First-principles data

Calculations on F<sub>5</sub>NaSn<sub>2</sub> in P4<sub>2</sub>/nbc, #133 with DFT (r2SCAN) yield an in-plane electron effective mass m*<sub>ab</sub> of 1.8 m_e and an electron effective mass along the c axis of 0.50 m_e.

Calculations on Au<sub>2</sub>FePd<sub>2</sub> in I4/mmm, #139 with DFT (r2SCAN) yield a Fe-site μ<sub>spin</sub> magnitude (incl. SOC) of 3.41 μ_B and a Pd-site μ<sub>spin</sub> magnitude (incl. SOC) of 0.27 μ_B.

Calculations on MgMnO2 in P21/m with r2SCAN+U yield an electron mass in a direction 15° away from the perpendicular to the b–c plane of 0.36 m_e and a conduction-band effective mass normal to that direction of 0.35 m_e.

With DFT (r2SCAN), we obtain for MgNbIr2 in P4/mmm an ε<sub>2</sub>^inter(0.5 eV) of 26, an ε<sub>2</sub>^inter(0.75 eV) of 15, an ε<sub>2</sub>^inter(1 eV) of 14, an ε<sub>2</sub>^inter(1.25 eV) of 17, an ε<sub>2</sub>^inter(1.5 eV) of 24 and an ε<sub>2</sub>^inter(2 eV) of 21.